{"compound": "CuMn2S4", "space_group": "Fd-3m", "method": "DFT (r2SCAN)", "density [g/cm³]": 4.14, "energy above competing phases [meV/atom]": -42, "cohesive energy [eV/atom]": 3.96, "states at Fermi level [per eV per atom]": 0.37}
{"compound": "Cs2PtF6", "space_group": "P-3m1", "system": "(0001) surface", "method": "r2SCAN+rVV10", "surface ionization energy [eV]": 6.2}
{"compound": "NiRh4CuGa2", "space_group": "P4/mmm", "method": "r2SCAN + spin-orbit coupling", "orbital moments (spins along c, Ni) [μB]": 0.078, "orbital moments (spins along c, Cu) [μB]": -0.003, "orbital moments (spins along a, Ni) [μB]": 0.083, "orbital moments (spins along a, Cu) [μB]": 0.001}
{"compound": "monoclinic Ba2Bi2O5", "space_group": "P2_1/c, #14", "system": "holes", "method": "r2SCAN + spin-orbit coupling", "highest power factor over relaxation time (300 K) [×10¹⁰ W/(m K² s)]": 9.1, "highest power factor over relaxation time (600 K) [×10¹⁰ W/(m K² s)]": 20, "highest power factor over relaxation time (900 K) [×10¹⁰ W/(m K² s)]": 23}
{"compound": "P6/mmm YSi2(10-11) on Fm-3m ThSe(100)", "method": "r2SCAN+rVV10", "work of separation [J/m²]": 1.22, "shortest distance across [Å]": 2.93, "contact potential [eV]": 1.46}
{"compound": "rhombohedral Zr3O(10-11) on a hexagonal Nb3Te4(10-10) substrate", "method": "r2SCAN+rVV10", "work of separation [J/m²]": 1.89, "shortest distance across [Å]": 2.14, "contact potential [eV]": -1.73}
{"compound": "Li2Cu2UTe4", "space_group": "C2/m", "method": "hybrid DFT (HSE06)", "computed band gap [eV]": 0.9}
{"compound": "Sr3YNi2O8", "space_group": "Amm2", "method": "r2SCAN+U", "states at the Fermi level [per eV per atom]": 0.068}
{"compound": "cubic La3CBi", "space_group": "Pm-3m, #221", "method": "r2SCAN+rVV10", "mean Bader charge (La) [e]": 1.28, "mean Bader charge (C) [e]": -2.01, "mean Bader charge (Bi) [e]": -1.82}
{"compound": "monoclinic Mg2Sn2As3P(30-1) slab", "space_group": "C2, #5", "method": "r2SCAN+rVV10", "surface energy [J/m2]": 0.8}
{"compound": "tetragonal LiCu2TaS4", "space_group": "P-42m, #111", "system": "temperature: 300", "method": "DFT (r2SCAN)", "lattice thermal conductivity in its best direction at 300 K by the Boltzmann equation in r2SCAN [W/(m K)]": 6.58, "mean lattice thermal conductivity with one isotope of each element at 300 K by the Boltzmann equation in r2SCAN [W/(m K)]": 5.06, "share of the heat-carrying phonons' scattering that is by four-phonon collisions at 300 K by the Boltzmann equation in r2SCAN [%]": 12.2, "free path beyond which half of the heat is carried at 300 K by the Boltzmann equation in r2SCAN [nm]": 76.6, "lattice thermal conductivity along a at 300 K by the Boltzmann equation in r2SCAN [W/(m K)]": 6.58, "lattice thermal conductivity along b at 300 K by the Boltzmann equation in r2SCAN [W/(m K)]": 6.58}
{"compound": "ScMgAg2", "space_group": "Fm-3m", "method": "DFT (r2SCAN)", "formation energy [eV/atom]": -0.3}
{"compound": "amorphous 69.5Ta2O5·30.5SiO2", "method": "r2SCAN+rVV10", "remark": "a learned potential made the glass", "density [g/cm³]": 6.48}
{"compound": "MnFeCo14", "space_group": "Cmmm", "method": "r2SCAN + spin-orbit coupling", "spin magnetisation [T]": 2.17}
{"compound": "orthorhombic ZrCo2Ga3", "space_group": "Cmcm, #63", "method": "DFT (r2SCAN)", "magnetic moment [μB/atom]": 0.0}
{"compound": "hexagonal La5ZnPb3", "space_group": "P6_3/mcm, #193", "system": "(0001)-plane biaxial strain: +1.6%", "method": "PET-OMAD-S (machine-learned potential)", "energy relative to the unstrained cell [meV/atom]": 4.425, "mean in-plane stress, positive in tension [GPa]": 1.419}